DFT results

Task: estimate the r2SCAN result for rhombohedral SrEu₂V₂O₈ in R-3m.
Answer: n-type DOS effective mass 3.0 m_e, N_C (300 K) 1.3e+20 cm⁻³, energy difference from the first conduction band to the next with the same spin 0.23 eV, separation between E_c↑ and E_c↓ 0.26 eV, hole density-of-states effective mass 39 m_e and 300 K effective density of valence-band states N_V 6.1e+21 cm⁻³

Q: What does r2SCAN give for cubic double perovskite Rb₂KBiF₆ (remark: has imaginary modes)?
A: The ε_∞ is 2.14, the refractive index n is 1.46, the optical anisotropy Δn is 0.000, the reflectance R (hν < E_g) is 0.035, the electronic dipole polarizability is 14.0 Å³ per formula unit and the ω_LO,max is 425 cm^-1.

Q: What does r2SCAN+U+rVV10 give for RbAgCoBr5 in C2/c?
A: The cell volume per atom is 31.3 Å^3/atom.

Q: What does r2SCAN give for cubic MgZn₃S₄ in P-43m?
A: The temperature coefficient of the conduction band edge at room temperature (fixed lattice) is -0.28 meV/K, the conduction band edge shift due to zero-point motion in a fixed cell is -57 meV and the CBM renormalization at room temperature without thermal expansion is -113 meV.

Task: estimate the r2SCAN result for orthorhombic BaCaCuN in Cmcm.
Answer: bulk modulus K 43 GPa

Task: estimate the HSE06 result for orthorhombic K₄Cd₂SnGe in Amm2.
Answer: theoretical minimum direct band gap 0.66 eV, theoretical electronic band gap E_g with SOC included 0.34 eV and theoretical direct gap E_g,dir with spin-orbit coupling included 0.66 eV

Task: estimate the r2SCAN+U+rVV10 result for CsFe2SnBr8 in P1.
Answer: convex hull distance ΔE_hull 101 meV/atom, volumetric mass density 4.18 g/cm³ and formation energy with SOC -0.964 eV atom⁻¹

Q: What does r2SCAN with HSE06 band edges give for an As-on-Si substitution in 24R-SiC in R3m (site 3a at 0 0 0.46, in the growth that favours it most)?
A: The formation energy ΔE_f with the Fermi level at the center of the bandgap is 1.37 eV.

Q: What does PBEsol give for ZnCdSn2P2As2 in C2?
A: The cell volume per atom is 25.0 Å^3/atom.

Task: estimate the r2SCAN result for triclinic HfZr₃O₈ in P1 (remark: signs depend on the cell's orientation).
Answer: Pockels coefficient r41 -0.13 pm/V, Pockels coefficient r52 -0.10 pm/V, Pockels coefficient r31 -0.09 pm/V, Pockels coefficient r23 -0.06 pm/V, Pockels coefficient r42 -0.03 pm/V and Pockels coefficient r53 0.02 pm/V

Q: What does HSE06 give for tetragonal Fe₅Al₄Si in P4/mmm (remark: doubtful: the cell isn't fully relaxed)?
A: The net magnetic moment μ is 1.14 μB per atom.

Q: What does PBEsol give for monoclinic Ta₄Ir₄Al₇Pb in C2/m (far pair)?
A: The DOS within ~0.4 eV of E_F is 0.370 states/eV per atom.

Task: estimate the r2SCAN+rVV10 result for lithium(110) deposited on CuAl2-structured ditantalum silicide (101).
Answer: ideal work of separation 2.29 J/m^2, adhesion work (no more than twice the surface energy of the metal) 1.10 J/m^2, wetting angle 0 deg and vertical distance across the interface 1.86 Å

Q: What does r2SCAN give for triclinic CuZnP₂O₇ in P-1?
A: The cell volume per atom is 10.8 Å^3/atom.

Task: estimate the r2SCAN result for the Mg 2p core level of MgAu5Al in P4/mmm (reference: magnesium, in space group 194).
Answer: BE relative to E_F 50.20 eV, XPS chemical shift 0.70 eV, core-level shift in the initial-state approximation 0.15 eV and BE shift due to core-hole screening 0.55 eV

Q: What does r2SCAN give for rhombohedral CaZrZn₁₇ in R3m?
A: The absolute value of the nuclear quadrupole coupling constant of zirconium is 1.39 MHz and the highest Zr NQR frequency is 0.417 MHz.

Task: estimate the r2SCAN+rVV10 result for CaTe in Pm-3m.
Answer: average Bader charge of Ca 1.47 e and average Bader charge of Te -1.47 e

Task: estimate the r2SCAN+rVV10 result for the (001) surface of CrVO4-type InPO4 in Cmcm.
Answer: surface semi-local DFT ionization potential (IP) 6.13 eV and surface electron affinity at the semilocal level 2.79 eV

Q: What does r2SCAN give for the (001) surface of CsC2O2 in C2/m (ending in Cs over 2 O)?
A: The isotropic part of the surface stress tensor (positive for tension) is 0.1 N/m.

Q: What does r2SCAN+rVV10 with HSE06 band edges give for a Mg vacancy in orthorhombic MgHg₂S₃ in Imm2 (in the growth that favours it most)?
A: The formation energy ΔE_f with the Fermi level at the center of the bandgap is 1.68 eV.

Task: estimate the r2SCAN+rVV10 result for monoclinic CuInZrTe₃ in P2₁/m.
Answer: DOS at the Fermi level (SOC included) 0.03 per eV per atom

Task: estimate the PBEsol result for tetragonal YIrAs in I4₁md.
Answer: E_form -0.98 eV atom⁻¹

Q: What does rSCAN give for monoclinic NaAlS₂ in C2 (remark: doubtful: it includes the strain energy of another functional's geometry)?
A: The E_form is -1.38 eV atom⁻¹.

Task: estimate the r2SCAN + spin-orbit coupling result for electrons in ScInO3 in P63/mmc.
Answer: (PF/τ)_max (300 K) 2.3 ×10¹⁰ W/(m K² s), (PF/τ)_max (600 K) 6.5 ×10¹⁰ W/(m K² s) and (PF/τ)_max (900 K) 12 ×10¹⁰ W/(m K² s)